First-principles data

Crystal & Symmetry & Functional & Result \\
\hline
KTa₂Se₄ & Imm2 & r²SCAN & net magnetic moment μ 0.00 μB/atom \\
GaAlP2 & P-4m2 & GGA-PBEsol & single-crystal elastic constant C33 131.2 GPa; single-crystal elastic constant C44 62.85 GPa; Poisson's ratio from the Hill-averaged bulk and shear moduli 0.261; empirically estimated Vickers hardness 7.423 GPa; polycrystalline longitudinal elastic wave velocity vl 6.834 km/s; aggregate shear-wave velocity VS 3.888 km/s \\